According to OFR2, Hf₂ScRh₂In₃ (No. 40) (remark: doubtful: it includes the strain energy of another functional's geometry) has a formation energy per atom of -0.64 eV/atom.
According to DFT (r2SCAN), orthorhombic inverse perovskite Ca₃SiO (No. 62) has a formation energy per atom of -1.64 eV/atom.
According to DFT (r2SCAN), YNiGe₂ (No. 38) has a formation energy per atom of -0.42 eV/atom.
At the DFT (r2SCAN) level, a random alloy of Sc0.108Y0.892N (Fm-3m) shows a formation energy per atom of -1.96 eV/atom.
According to LAK, Ca₁₀Ge₁₆B₆O₅₁ (No. 32) has a formation energy per atom of -2.43 eV/atom.
According to hybrid DFT (HSE06), NaAg₃O₂ (No. 72) has a formation energy per atom of -0.44 eV/atom.
At the DFT (PBEsol) level, Cu₃Ni₂ (No. 12) shows a formation energy per atom of 0.07 eV/atom.
At the PET-OMat-S (machine-learned potential) level, Y₄Hf₃ZrSb₄ (No. 12) shows a formation energy per atom of -0.75 eV/atom.
At the DFT (r2SCAN) level, ScHf₄N₄ (No. 87) shows a formation energy per atom of -1.75 eV/atom.
At the DFT (r2SCAN) level, a randomly substituted solid solution of NbS₀.₅N₀.₅ (No. 187) shows a formation energy per atom of -0.99 eV/atom.
According to mBEEF, SrMgSn₂Se₄ (No. 74) (Imma ordered phase, 62% dissimilar pairs) (remark: doubtful: it includes the strain energy of another functional's geometry) has a formation energy per atom of -0.99 eV/atom.
At the DFT (r2SCAN) level, MgGa₂Al₂ (No. 15) shows a formation energy per atom of 0.03 eV/atom.